Calculated properties

Q: What does DFT (r2SCAN) give for Zr2V12P7 (space group P-6)?
A: The mean Bader atomic volume of zirconium is 13.7 Å3, the mean Bader atomic volume of vanadium is 10.7 Å3 and the mean Bader atomic volume of phosphorus is 18.0 Å3.

Task: estimate the hybrid DFT (HSE06) result for the vacancy-hafnium pair (V_Zr–Hf_Zr) in monoclinic ZrO2 (remark: Hf_Zr–v_Zr can rearrange into a lower defect).
Answer: M_tot (q = -4) 0 μ_B

Task: estimate the DFT (r2SCAN) result for ZnInGaSe2S2 (space group C2) (at 300 kelvin).
Answer: heat-carrier mean free path (median) 120 nm, median velocity of the phonons responsible for heat conduction 2.2 km s⁻¹ and median phonon lifetime (heat-carrying modes) 46 ps

Q: What does DFT (r2SCAN) give for PdAuZn (space group Cm)?
A: The maximum ρλ over the transport axes is 24.0 ×10⁻¹⁶ Ω m².